{"compound": "GaAs doped to 10^18 cm⁻³ with zinc and grown at 650 °C with the anion chemical potential a fraction 0.3 of the way from the anion-poor to the anion-rich limit", "method": "Our DFT code (r2SCAN)", "base-10 logarithm of the hole concentration per cm³": 17.94, "thermodynamic supersaturation [eV]": -0.831}
{"compound": "ZnTe doped to 10^17 cm⁻³ with phosphorus and grown at 700 °C with the anion chemical potential a fraction 0.5 of the way from the anion-poor to the anion-rich limit", "method": "Our DFT code (r2SCAN)", "base-10 logarithm of the hole concentration per cm³": 17.67, "thermodynamic supersaturation [eV]": -0.889}
{"compound": "GaP (Zn doping 10^17.5/cm³, S doping 10^17.3/cm³, growth temp. 1000°C, anion share 0)", "method": "VASP (PBEsol)", "base-10 logarithm of the hole concentration per cm³": 17.01, "acceptor level E_A [eV]": 0.0404, "log10(compensating charge concentration [cm^-3])": 17.3, "thermodynamic supersaturation [eV]": -0.766}
{"compound": "GaP, doped with 10^17.7 cm⁻³ Be, grown at 1000 °C with anion share 0", "method": "VASP (PBEsol with hybrid band edges)", "base-10 logarithm of the hole concentration per cm³": 17.64, "log10(compensating charge concentration [cm^-3])": 13.79, "log10 of the solid solubility limit in atoms/cm³": 19.73, "thermodynamic supersaturation [eV]": -0.774}
{"compound": "900 °C-grown Si with 10^19.85/cm³ Ga doping", "method": "Our DFT code (r2SCAN)", "base-10 logarithm of the hole concentration per cm³": 19.85, "log10 of the solid solubility limit in atoms/cm³": 20.09, "thermodynamic supersaturation [eV]": -0.111}
{"compound": "WS2 with 5% WSe2, doped with 10^19 cm⁻³ Ta, grown at 525 °C with anion share 0.6 and 10^0 bar of hydrogen", "method": "VASP (PBEsol with hybrid band edges)", "remark": "hydrogen from H2 or its compound with the anion, whichever gives it the lower chemical potential", "base-10 logarithm of the hole concentration per cm³": 17.66, "log10(compensating charge concentration [cm^-3])": 13.1, "thermodynamic supersaturation [eV]": -0.431}
{"compound": "SnO doped to 10^18.72 cm⁻³ with thallium and grown at 400 °C with the anion chemical potential a fraction 1 of the way from the anion-poor to the anion-rich limit", "method": "VASP (PBEsol with hybrid band edges)", "base-10 logarithm of the hole concentration per cm³": 18.61, "log10(compensating charge concentration [cm^-3])": 12.68, "thermodynamic supersaturation [eV]": -0.0276}
{"compound": "CuGaSe2:Mg (N_Mg = 10^19 cm⁻³, T_growth = 850 °C, anion share = 1, Cu share = 1)", "method": "VASP (PBEsol with hybrid band edges)", "base-10 logarithm of the hole concentration per cm³": 18.37, "log10(compensating charge concentration [cm^-3])": 20.37}
{"compound": "GaAs, doped with 10^18.45 cm⁻³ Be, grown at 660 °C with anion share 0.52", "method": "VASP (PBEsol with hybrid band edges)", "base-10 logarithm of the hole concentration per cm³": 18.45, "log10(compensating charge concentration [cm^-3])": 13.95, "thermodynamic supersaturation [eV]": -0.484}
{"compound": "GaSb doped to 10^17.9 cm⁻³ with zinc and grown at 700 °C with the anion chemical potential a fraction 0.5 of the way from the anion-poor to the anion-rich limit", "method": "VASP (PBEsol with hybrid band edges)", "base-10 logarithm of the hole concentration per cm³": 18.57, "acceptor level E_A [eV]": 0.0107, "thermodynamic supersaturation [eV]": -0.890}
{"compound": "900 °C-grown Ge with 10^20.58/cm³ Ga doping", "method": "Our DFT code (r2SCAN)", "base-10 logarithm of the hole concentration per cm³": 20.58, "log10 of the solid solubility limit in atoms/cm³": 20.94}
{"compound": "SnS doped to 10^19.6 cm⁻³ with lithium and grown at 450 °C with the anion chemical potential a fraction 1 of the way from the anion-poor to the anion-rich limit", "method": "Our DFT code (r2SCAN)", "base-10 logarithm of the hole concentration per cm³": 19.98, "log10(compensating charge concentration [cm^-3])": 12.84, "thermodynamic supersaturation [eV]": -0.252}
{"compound": "10^19.8 cm⁻³ B-doped Si after growth at 650 °C in 10^−2 bar of hydrogen followed by an anneal at 375 °C", "method": "VASP (PBEsol with hybrid band edges)", "base-10 logarithm of the hole concentration per cm³": 19.80, "acceptor level E_A [eV]": 0.0274, "thermodynamic supersaturation [eV]": 0.456}
{"compound": "niobium-doped MoS2 containing 50 mol% WS2, with a dopant concentration of 10^20.63 cm⁻³, after growth in 10^−3.5 bar of hydrogen at 900 °C and anion share 0.4 followed by annealing at 425 °C", "method": "Our DFT code (r2SCAN)", "remark": "hydrogen from H2 or its compound with the anion, whichever gives it the lower chemical potential", "base-10 logarithm of the hole concentration per cm³": 20.63, "acceptor level E_A [eV]": 0.104, "log10 of the solid solubility limit in atoms/cm³": 20.46, "thermodynamic supersaturation [eV]": 0.106}
{"compound": "InAs with 47% GaAs, doped with 10^19.3 cm⁻³ Zn, grown at 600 °C with anion share 0.85 and 10^−1 bar of hydrogen, annealed at 400 °C", "method": "Our DFT code (r2SCAN)", "base-10 logarithm of the hole concentration per cm³": 19.30, "acceptor level E_A [eV]": 0.0188, "log10(compensating charge concentration [cm^-3])": 14.66, "log10 of the solid solubility limit in atoms/cm³": 20.01, "thermodynamic supersaturation [eV]": -0.268}
{"compound": "SnSe doped to 10^16 cm⁻³ with potassium and grown at 320 °C with the anion chemical potential a fraction 1 of the way from the anion-poor to the anion-rich limit", "method": "HSE (33% exact exchange) defect energies in mass action", "base-10 logarithm of the hole concentration per cm³": 18.06, "thermodynamic supersaturation [eV]": 0.0398}
{"compound": "750 °C-grown Si with 10^20.12/cm³ Ga doping and 10^20/cm³ Sn co-doping", "method": "VASP (PBEsol with hybrid band edges)", "base-10 logarithm of the hole concentration per cm³": 20.11, "log10 of the solid solubility limit in atoms/cm³": 19.07, "thermodynamic supersaturation [eV]": 0.443}
{"compound": "SnO doped to 10^17.4 cm⁻³ with sodium and grown at 610 °C with the anion chemical potential a fraction 1 of the way from the anion-poor to the anion-rich limit", "method": "Our DFT code (r2SCAN)", "base-10 logarithm of the hole concentration per cm³": 19.35, "thermodynamic supersaturation [eV]": -0.565}
{"compound": "CuBr with 10% CuI, doped with 10^17.9 cm⁻³ Li, grown at 200 °C with anion share 0.75", "method": "VASP (PBEsol with hybrid band edges)", "base-10 logarithm of the hole concentration per cm³": 15.98, "acceptor level E_A [eV]": 0.229, "log10(compensating charge concentration [cm^-3])": 18.67, "thermodynamic supersaturation [eV]": -0.374}
{"compound": "WS2:Nb (50% WSe2, [Nb] = 10^20.66 cm⁻³, growth temperature 650 °C, anion share 0.7)", "method": "VASP (PBEsol with hybrid band edges)", "base-10 logarithm of the hole concentration per cm³": 20.66, "log10 of the solid solubility limit in atoms/cm³": 20.32, "thermodynamic supersaturation [eV]": 0.238}
{"compound": "AlSb doped to 10^17.55 cm⁻³ with zinc and grown at 550 °C with the anion chemical potential a fraction 0 of the way from the anion-poor to the anion-rich limit", "method": "VASP (PBEsol with hybrid band edges)", "base-10 logarithm of the hole concentration per cm³": 17.48, "acceptor level E_A [eV]": 0.0335, "log10(compensating charge concentration [cm^-3])": 13.45, "thermodynamic supersaturation [eV]": -0.421}
{"compound": "CdTe with 50% ZnTe, doped with 10^20 cm⁻³ P, grown at 1000 °C with anion share 0 and 10^0 bar of hydrogen, annealed at 400 °C", "method": "VASP (PBEsol with hybrid band edges)", "base-10 logarithm of the hole concentration per cm³": 19.25, "acceptor level E_A [eV]": 0.0472, "log10(compensating charge concentration [cm^-3])": 19.89, "thermodynamic supersaturation [eV]": 0.209}
{"compound": "MoSe2 doped to 10^20.67 cm⁻³ with niobium and grown at 1100 °C with the anion chemical potential a fraction 0.7 of the way from the anion-poor to the anion-rich limit", "method": "Our DFT code (r2SCAN)", "base-10 logarithm of the hole concentration per cm³": 20.67, "acceptor level E_A [eV]": 0.0840, "log10 of the solid solubility limit in atoms/cm³": 21.01, "thermodynamic supersaturation [eV]": -0.233}
{"compound": "GaSe, doped with 10^17.5 cm⁻³ Mg, grown at 600 °C with anion share 0", "method": "VASP (PBEsol)", "base-10 logarithm of the hole concentration per cm³": 5.450, "acceptor level E_A [eV]": 0.0670}